Crystal  Symmetry  Method  Result
Y4P2Te3  P-6m2  DFT (LDA)  conventional cell volume 255.3 Å³; number of formula units Z 1; volume per atom 28.37 Å³
Zn2Pb3STe4  Cm  PET-MAD-S 1.6 (machine-learned potential)  volume of the unit cell 708.6 Å³; number of formula units Z 2
Pb4SnSTe2Se2  C2/m  DFT (r2SCAN)  cell volume (20 atoms) 613.7 Å³
MoLiCs2Br6  Fm-3m  r²SCAN+U+rVV10  volume of the conventional unit cell (Z = 4) 1231 Å³
Co2Fe2MgHo  Imm2  r²SCAN+rVV10  cell volume (Z = 2) 175.2 Å³
In4KS5Cl  P21/m  DFT (r2SCAN)  unit cell volume 537.0 Å³; number of atoms in the cell 22; volume per atom 24.41 Å³
Ca2N2F  C2/c  PET-OMat-S (machine-learned potential)  unit-cell volume (Z = 4) 301.6 Å³
PtPdBa2O6  P-3m1  DFT (r2SCAN)  unit cell volume (Z = 1) 150.5 Å³